First-principles data

## D022 niobium trialuminide, under biaxial strain of -2.4% in the (110) plane, other dimensions fixed
MACE-MPA-0 (machine-learned potential) results
lowest zone-center optical phonon frequency (negative if imaginary): 214.8 1/cm

## langasite-type lanthanum gallogermanate
r2SCAN meta-GGA results
NLO coefficient d_powder: 1.63 pm/V
max. d_SHG (all polarizations parallel): 2.36 pm/V
Miller coefficient: 0.074 pm/V